Calculated properties

Crystal; Space group; System; Method; Result
Pd3Cu2In; P-6m2; -; DFT (r2SCAN); ρλ figure of merit for c-axis transport 19.60 10⁻¹⁶ Ω m²
Mg2HfZn3; P4/mmm, No. 123; -; DFT (r2SCAN); ρλ figure of merit for c-axis transport 19.77 10⁻¹⁶ Ω m²
LaCu2SiAs; I4mm, No. 107; -; DFT (PBEsol); ρλ figure of merit for c-axis transport 24.35 10⁻¹⁶ Ω m²
MgCoNi2C; P4/mmm; -; DFT (r2SCAN); ρλ figure of merit for c-axis transport 9.279 10⁻¹⁶ Ω m²
NiMgGe; P4/nmm, No. 129; same cell size and shape as NiAlGe; DFT (PBEsol); ρλ figure of merit for c-axis transport 12.57 10⁻¹⁶ Ω m²
YMgB4; P6/mmm, No. 191; superlattice, 1/1 stacking; r2SCAN+SOC; ρλ figure of merit for c-axis transport 26.88 10⁻¹⁶ Ω m²
Hf4RhGa; P4/mmm, No. 123; -; DFT (PBEsol); ρλ figure of merit for c-axis transport 27.79 10⁻¹⁶ Ω m²
BaRuIrAs2; I-4m2, No. 119; -; DFT (r2SCAN); ρλ figure of merit for c-axis transport 35.53 10⁻¹⁶ Ω m²
HfPd2P2; P-3m1, No. 164; -; DFT (r2SCAN); ρλ figure of merit for c-axis transport 8.393 10⁻¹⁶ Ω m²
HfScCu; P4/nmm, No. 129; -; DFT (PBEsol); "ρλ figure of merit for c-axis transport 19.90 10⁻¹⁶ Ω m²; Hill-averaged Poisson ratio 0.304; longitudinal wave velocity of the polycrystalline aggregate 4.246 km/s; transverse wave speed cT in a polycrystalline solid 2.253 km/s; θD from elastic constants 283.1 K"